DFT results

Cl9Cs3Na2Np (space group P-3m1)
functional: r²SCAN+U
cell volume (Z = 1): 483.4 Å³

W3ZrO8 (space group P2/m)
functional: PET-OMAD-S (machine-learned potential)
unit cell volume: 137.4 Å³
number of formula units Z: 1

Al3Ni2U (space group P6/mmm)
functional: r2SCAN
remark: not the ground state
conventional cell volume: 93.90 Å³
number of atoms in the cell: 6
volume per atom: 15.65 Å³

C16H13Cl5CoN4 (space group P-1)
functional: r²SCAN+rVV10
cell volume V (Z = 2): 890.0 Å³

Ag4CaP2 (space group R-3m)
functional: r²SCAN+D3(BJ)
unit cell volume (hexagonal axes, Z = 3): 384.6 Å³

AlO3Ru (space group I4/mmm)
functional: r2SCAN
unit cell volume: 210.4 Å³
number of formula units Z: 4

luzonite AlGa3As4 (space group P-43m)
functional: PBE
volume of the unit cell: 189.2 Å³
number of formula units Z: 1
volume per atom: 23.65 Å³

Cd2OS (space group Pmmn)
functional: PBEsol
volume of the unit cell: 137.9 Å³
number of atoms in the cell: 8

PbSe4Sr3 (space group Pmmm)
functional: r²SCAN+rVV10
unit cell volume (Z = 1): 240.8 Å³

FeMnPt2Sb2 (space group P-4m2)
functional: r2SCAN
volume of the unit cell: 119.0 Å³
number of atoms in the cell: 6

CdPt5Sb (space group P4/mmm)
functional: PET-OMat-S (machine-learned potential)
unit cell volume (Z = 1): 125.3 Å³

Rb2TlScCl6 (space group Fm-3m)
functional: PET-OMat-S (machine-learned potential)
unit cell volume: 1377 Å³
number of formula units Z: 4

zinc hexafluoroantimonate (ZnSb2F12) (space group P-1)
functional: r²SCAN+rVV10
volume of the unit cell: 191.1 Å³
number of atoms in the cell: 15

InPd2Zn (space group Fm-3m)
functional: GAM
unit cell volume: 269.0 Å³
number of atoms in the cell: 16

HfMnN (space group P2_1/m)
functional: r2SCAN
cell volume: 150.6 Å³
number of atoms in the cell: 12

fluorite calcium difluoride
functional: LDA
cell volume V (12 atoms): 150.4 Å³